Computed values

Within LDA+U, NaErO2 (I41/amd) (remark: another spin order may be lower) is found to have a total spin moment of 3.0 μB per formula unit. orthorhombic CsRbS3 (Cmc21, no. 36) was studied in r2SCAN+rVV10, where its total spin moment equals 0.00 μB per formula unit. Heusler Pd2HfAl was studied in DFT-r2SCAN, where its total spin moment equals 0.00 μB per formula unit. Within DFT-r2SCAN, tetragonal ZrTiClF5 (I4mm, no. 107) (remark: not the ground state) is found to have a total spin moment of 2.0 μB per formula unit. YCr5Fe7 (Imm2) was studied in DFT-PBE (remark: doubtful), where its total spin moment equals 7.68 μB per formula unit. Within DFT-r2SCAN, monoclinic Zr2MoO6 (P21/c, no. 14) (remark: the magnetic order is undecided) is found to have a total spin moment of 2.00 μB per formula unit. Within r2SCAN+rVV10, tetragonal Pb2Bi2O4Te (I41/amd, no. 141) is found to have a total spin moment of 0.00 μB per formula unit. Within DFT-PBEsol, orthorhombic AgTaO3 (Pnma, no. 62) is found to have a total spin moment of 0.00 μB per formula unit. Within DFT-r2SCAN, cubic Ba2HfIrO6 (Fm-3m, no. 225) is found to have a total spin moment of 1.0 μB per formula unit. triclinic RbIn2Te4 (P-1, no. 2) was studied in r2SCAN+rVV10, where its total spin moment equals 0.00 μB per formula unit. Within WC, trigonal WReS2Se2 (P3m1, no. 156) is found to have a total spin moment of 0.18 μB per formula unit. Within r2SCANh, rhombohedral LaAgO2 (R-3m, no. 166) is found to have a total spin moment of 0.00 μB per formula unit. Li2In5As3Te4 (I-4m2) was studied in r2SCAN+rVV10, where its total spin moment equals 0.00 μB per formula unit. LaThTc3Os (P-3m1) was studied in DFT-PBE, where its total spin moment equals 0.00 μB per formula unit. Within DFT-r2SCAN, rhombohedral Sc4ZnAl3 (R-3m, no. 166) is found to have a total spin moment of 0.00 μB per formula unit. Within PBE+U, hexagonal InZn4VO7 (P63/mmc, no. 194) (remark: another spin order may be lower) is found to have a total spin moment of 2.00 μB per formula unit. Within DFT-r2SCAN, Ni2PtB3 (Cmcm) is found to have a total spin moment of 0.00 μB per formula unit. hexagonal LuCd2 (P6/mmm, no. 191) was studied in DFT-r2SCAN, where its total spin moment equals 0.00 μB per formula unit. Within r2SCAN+rVV10, triclinic Zn3NiTe5 (P1, no. 1) is found to have a total spin moment of 0.00 μB per formula unit. KO3 (I4/mcm) was studied in DFT-PBEsol, where its total spin moment equals 0.00 μB per formula unit. orthorhombic ScOs2B3 (Cmcm, no. 63) was studied in DFT-r2SCAN, where its total spin moment equals 0.00 μB per formula unit. tetragonal FeCoNi (I4mm, no. 107) was studied in DFT-PBE, where its total spin moment equals 4.92 μB per formula unit. Within DFT-PBEsol, cubic Y4Pt3 (I-43d, no. 220) is found to have a total spin moment of 0.00 μB per formula unit. orthorhombic NaMnTiI7 (Cmc21, no. 36) was studied in DFT-PBE, where its total spin moment equals 0.00 μB per formula unit.